DFT results

## CdFe2AsO4 [#15]
r²SCAN+U shifted to the HSE06 gap results
η_max of an ideal 0.5 μm thick solar cell (direct transitions only): 24.3 %